First-principles data

## LiVN2 (Pna21)
r²SCAN results
unit-cell volume (Z = 4): 179.0 Å³

## C4 Hf3 Mo2 (C2/m)
r²SCAN results
conventional cell volume (18 atoms): 229.5 Å³

## BeCN2 (I-4m2)
r²SCAN results
cell volume: 75.60 Å³
number of formula units Z: 2

## MnGaB (P2/c)
r²SCAN results
unit cell volume (72 atoms): 843.8 Å³
volume per atom: 11.72 Å³

## Li4Ni3Fe4O11 (P1)
r²SCAN+U results
volume of the unit cell: 197.6 Å³
number of formula units Z: 1

## Na1 Sb3 Zn4 (R-3m)
r²SCAN+rVV10 results
unit cell volume (hexagonal axes, Z = 3): 577.7 Å³

## vanadium dioxide (I4<sub>1</sub>/amd)
PET-OMat-S (machine-learned potential) results
unit cell volume: 136.9 Å³
number of formula units Z: 4

## Bi2 Cu1 Ni1 (P-3m1)
r²SCAN results
unit cell volume: 81.21 Å³
number of formula units Z: 1

## Ge1 Ni2 Si1 (Pmc2<sub>1</sub>)
WC results
unit cell volume: 100.9 Å³
number of formula units Z: 2
volume per atom: 12.61 Å³

## S2 Se1 Zn3 (R3m)
Stillinger-Weber (force field) results
unit cell volume (hexagonal axes): 751.5 Å³
number of atoms in the cell: 36
volume per atom: 20.88 Å³

## tantalum phosphide (I4<sub>1</sub>md)
PBEsol results
unit cell volume (8 atoms): 123.7 Å³

## Mo2 S10 Sn2 W1 (Cm)
HSE06+D3 results
volume of the unit cell: 600.5 Å³
number of atoms in the cell: 30

## MnZn2InN (P4/mmm)
PBEsol results
volume of the unit cell (5 atoms): 70.54 Å³

## Rh7 Te1 (Fm-3m)
r²SCAN results
cell volume: 462.4 Å³
number of atoms in the cell: 32

## Mn2BiBr (P3m1)
PBE results
unit cell volume: 99.94 Å³
number of formula units Z: 1

## Al9 Co2 Gd1 (P6/mmm)
PBE+U results
unit cell volume: 204.6 Å³
number of atoms in the cell: 12